Simulation summary

crystal & space group & functional & hyperbolic bandwidth [eV] & metric chroma (C*) & L* & CIELAB a* & color coordinate b* & lowest principal plasma energy [eV] \\
\hline
Pd$_2$Zn & #62 & DFT (r2SCAN) & 0.00 & 5 & 83 & 0.00 & 5 & 3.85 \\
TiTa$_2$Mo & #216 & DFT (r2SCAN) & 0.00 & 5 & 73.4 & 3 & -4 & 7.64 \\